[HSE06 + SOC] C2H2N8O3Pb (C2/c, monoclinic), negative charge carriers (e⁻): thermoelectric power (TEP) at 900 K with doping of 1e+18 per cubic centimetre = -749 μV/K, thermoelectric power (TEP) at 900 K with doping of 1e+19 per cubic centimetre = -551 μV/K, thermoelectric power (TEP) at 900 K with doping of 1e+20 per cubic centimetre = -353 μV/K, thermoelectric power (TEP) at 900 K with doping of 1e+21 per cubic centimetre = -156 μV/K
[HSE06 + SOC] Ba3O8Ta2 (R-3m, rhombohedral), free holes: thermoelectric power (TEP) at 900 K with doping of 1e+18 per cubic centimetre = 865 μV/K, thermoelectric power (TEP) at 900 K with doping of 1e+19 per cubic centimetre = 667 μV/K, thermoelectric power (TEP) at 900 K with doping of 1e+20 per cubic centimetre = 468 μV/K, thermoelectric power (TEP) at 900 K with doping of 1e+21 per cubic centimetre = 270 μV/K
[r2SCAN + SOC] Zr2FePdBi2 (I-42d), electrons (remark: The undoped crystal's own electrons and holes change the coefficient by 10 μV/K or more up to 10¹⁸ per cm³ at 600 K and up to 10¹⁹ at 900 K, and the second set's often at heavier doping and lower temperature too. Those values hang on the gap, and on giving electrons and holes the same relaxation time. HSE06 gives these bands a gap of 1.00 eV): thermoelectric power (TEP) at 900 K with doping of 1e+18 per cubic centimetre = -128 μV/K, thermoelectric power (TEP) at 900 K with doping of 1e+19 per cubic centimetre = -373 μV/K, thermoelectric power (TEP) at 900 K with doping of 1e+20 per cubic centimetre = -337 μV/K, thermoelectric power (TEP) at 900 K with doping of 1e+21 per cubic centimetre = -168 μV/K
[HSE06 + SOC] BaCu2S2 (I4/mmm), electrons: thermoelectric power (TEP) at 900 K with doping of 1e+18 per cubic centimetre = -579 μV/K, thermoelectric power (TEP) at 900 K with doping of 1e+19 per cubic centimetre = -382 μV/K, thermoelectric power (TEP) at 900 K with doping of 1e+20 per cubic centimetre = -194 μV/K, thermoelectric power (TEP) at 900 K with doping of 1e+21 per cubic centimetre = -54 μV/K
[r2SCAN + SOC] Ag2CdGeS4 (Pna21, orthorhombic), negative charge carriers (e⁻): thermoelectric power (TEP) at 900 K with doping of 1e+18 per cubic centimetre = -420 μV/K, thermoelectric power (TEP) at 900 K with doping of 1e+19 per cubic centimetre = -230 μV/K, thermoelectric power (TEP) at 900 K with doping of 1e+20 per cubic centimetre = -85 μV/K
[r2SCAN + SOC] BiMgO3 (P21/c), electrons: thermoelectric power (TEP) at 900 K with doping of 1e+18 per cubic centimetre = -746 μV/K, thermoelectric power (TEP) at 900 K with doping of 1e+19 per cubic centimetre = -549 μV/K, thermoelectric power (TEP) at 900 K with doping of 1e+20 per cubic centimetre = -355 μV/K, thermoelectric power (TEP) at 900 K with doping of 1e+21 per cubic centimetre = -183 μV/K
[HSE06 + SOC] Ba3SnO5 (I4/mcm), holes: thermoelectric power (TEP) at 900 K with doping of 1e+18 per cubic centimetre = 820 μV/K, thermoelectric power (TEP) at 900 K with doping of 1e+19 per cubic centimetre = 622 μV/K, thermoelectric power (TEP) at 900 K with doping of 1e+20 per cubic centimetre = 423 μV/K, thermoelectric power (TEP) at 900 K with doping of 1e+21 per cubic centimetre = 221 μV/K
[r2SCAN + SOC] gasparite-(La) (lanthanum arsenate), free holes: thermoelectric power (TEP) at 900 K with doping of 1e+18 per cubic centimetre = 828 μV/K, thermoelectric power (TEP) at 900 K with doping of 1e+19 per cubic centimetre = 630 μV/K, thermoelectric power (TEP) at 900 K with doping of 1e+20 per cubic centimetre = 432 μV/K, thermoelectric power (TEP) at 900 K with doping of 1e+21 per cubic centimetre = 241 μV/K
[r2SCAN + SOC] F2O4SeSr2 (C2/c, monoclinic), free holes: thermoelectric power (TEP) at 900 K with doping of 1e+18 per cubic centimetre = 759 μV/K, thermoelectric power (TEP) at 900 K with doping of 1e+19 per cubic centimetre = 561 μV/K, thermoelectric power (TEP) at 900 K with doping of 1e+20 per cubic centimetre = 362 μV/K, thermoelectric power (TEP) at 900 K with doping of 1e+21 per cubic centimetre = 164 μV/K
[HSE06 + SOC] In2SiS3 (P-1), holes: thermoelectric power (TEP) at 900 K with doping of 1e+18 per cubic centimetre = 536 μV/K, thermoelectric power (TEP) at 900 K with doping of 1e+19 per cubic centimetre = 375 μV/K, thermoelectric power (TEP) at 900 K with doping of 1e+20 per cubic centimetre = 184 μV/K, thermoelectric power (TEP) at 900 K with doping of 1e+21 per cubic centimetre = 52 μV/K
[HSE06 + SOC] C2K2Pd (P-3m1, trigonal), free holes: thermoelectric power (TEP) at 900 K with doping of 1e+18 per cubic centimetre = 813 μV/K, thermoelectric power (TEP) at 900 K with doping of 1e+19 per cubic centimetre = 614 μV/K, thermoelectric power (TEP) at 900 K with doping of 1e+20 per cubic centimetre = 416 μV/K, thermoelectric power (TEP) at 900 K with doping of 1e+21 per cubic centimetre = 218 μV/K
[r2SCAN + SOC] Ba3SrSn2 (Ibam), electrons (remark: The undoped crystal's own electrons and holes change the coefficient by 10 μV/K or more up to 10¹⁸ per cm³ at 300 K, up to 10¹⁹ at 600 K and up to 10²⁰ at 900 K, and the second set's often at heavier doping and lower temperature too. Those values, of which some even have their sign reversed, hang on the gap, and on giving electrons and holes the same relaxation time. r2SCAN usually makes a gap too narrow): thermoelectric power (TEP) at 900 K with doping of 1e+20 per cubic centimetre = -218 μV/K, thermoelectric power (TEP) at 900 K with doping of 1e+21 per cubic centimetre = -124 μV/K